According to rev-vdW-DF2, Sr2TeI2 [R-3m] has a volume of the unit cell (hexagonal axes, Z = 3) of 625.4 Å³ and a volume per atom of 41.69 Å³.
According to r2SCAN+rVV10, GaNb4S9 [P3m1] has a volume of the unit cell of 362.3 Å³ and a number of formula units Z of 1.
According to HSE06, Cs2GeBr4ClI [I4mm] has a volume of the unit cell (Z = 2) of 683.4 Å³ and a volume per atom of 37.96 Å³.
According to rev-vdW-DF2, Rh2Mg2Sn [P-3m1] has a volume of the unit cell of 92.38 Å³ and a number of formula units Z of 1.
At the r2SCAN+rVV10 level, SiAs2Se5 [P-1] shows a volume of the unit cell (Z = 2) of 459.7 Å³.
According to r2SCAN, glaserite-type K3NaSe2O8 [P-3m1] has a volume of the unit cell of 220.9 Å³ and a number of formula units Z of 1.
At the EAM (force field) level, Pd3Au8 [C2/m] shows a volume of the unit cell of 359.6 Å³ and a number of formula units Z of 2.
At the SCAN level, Nd2Te3 (dineodymium tritelluride) [Pnma] shows a volume of the unit cell of 656.4 Å³ and a number of formula units Z of 4.
According to r2SCAN+rVV10, Cs2LaInBr6 [P2_1/c] has a volume of the unit cell of 811.6 Å³ and a number of formula units Z of 2.
According to r2SCAN, CsCd4Bi3 [P4/mmm] (remark: doubtful) has a volume of the unit cell of 274.4 Å³ and a number of formula units Z of 1.
According to r2SCAN, B4CS4 [I-4] has a volume of the unit cell of 204.1 Å³ and a number of formula units Z of 2.
According to PBEsol, Hf2N2Se [Immm] has a volume of the unit cell (10 atoms) of 172.5 Å³.
According to HSE06+D3, C18F12 [C2/c] (remark: doubtful: it relaxed to a cell whose proportions differ from the given one's by over 8%) has a volume of the unit cell (120 atoms) of 1484 Å³.
According to r2SCAN, hexagonal BiPO4 [P3121] has a volume of the unit cell (Z = 3) of 275.0 Å³.
According to PET-OMat-S (machine-learned potential), Sr2Pd3O5 [Cmmm] has a volume of the unit cell of 294.0 Å³ and a number of formula units Z of 2.
According to HSE06, KAgZnSiO4 [Pc] has a volume of the unit cell of 220.8 Å³ and a number of atoms in the cell of 16.